Calculated properties

Q: What does r2SCAN+SOC give for Au2HgGeTe4 (I-42m)?
A: The DOS within ~0.2 eV of EF is 0.099 states/eV per atom.

Q: What does r2SCAN meta-GGA give for the (100) surface of BaCu8P4 (P-1) (5.0 Å film)?
A: The DOS within ~0.2 eV of EF is 0.526 states/eV per atom.

Q: What does r2SCAN meta-GGA give for InBiO₂ (P6₃/mmc, No. 194) (ε_biax = -3.6% in the (112̄0) plane, all other strains zero)?
A: The DOS within ~0.2 eV of EF is 0.127 states/eV per atom, the ΔE vs. the undeformed cell is 44.13 meV per atom and the mean in-plane stress (negative in compression) is -12.86 GPa.

Task: estimate the revTPSS result for Cu₃AsCl₃ (Pm, No. 6).
Answer: DOS within ~0.2 eV of EF 0.111 states/eV per atom

Q: What does r2SCAN-L give for Ta3ZrVN5 (P3m1)?
A: The DOS within ~0.2 eV of EF is 0.245 states/eV per atom.

Task: estimate the r2SCAN+rVV10 result for SrAu₂P (I4̄m2, No. 119).
Answer: DOS within ~0.2 eV of EF 0.461 states/eV per atom and average vF 4.151 10⁵ m/s

Task: estimate the DFT-LDA result for Ti₂TaS₂Se₄ (P3m1, No. 156).
Answer: DOS within ~0.2 eV of EF 0.428 states/eV per atom

Q: What does GGA-PBEsol give for Au₅In (110) (P2/m, No. 10) (thickness t = 8.5 Å) (remark: doubtful: the cells may differ in a second way, such as a distortion that only some of them made, so their differences needn't come from the stated change)?
A: The DOS within ~0.2 eV of EF is 0.356 states/eV per atom.

Q: What does DFT-LDA give for CoNiGe₂Si₂ (R3m, No. 160)?
A: The DOS within ~0.2 eV of EF is 0.232 states/eV per atom.

Q: What does mBEEF give for Ga₄NAs₂P (R3m, No. 160)?
A: The DOS within ~0.2 eV of EF is 0.053 states/eV per atom.

Task: estimate the HSE06 hybrid DFT result for HgCu₈ (I4/mmm, No. 139).
Answer: DOS within ~0.2 eV of EF 0.237 states/eV per atom

Q: What does TPSS give for BaLaAu₂Sn₂ (P3̄m1, No. 164)?
A: The DOS within ~0.2 eV of EF is 0.442 states/eV per atom.